Computed values

[r²SCAN+rVV10] tetragonal C24H20AlCl4P (I-4, no. 82): nearest neighbours (C–H) = 1.08 Å, nearest neighbours (C–C) = 1.39 Å, nearest neighbours (C–P) = 1.79 Å, nearest neighbours (Al–Cl) = 2.15 Å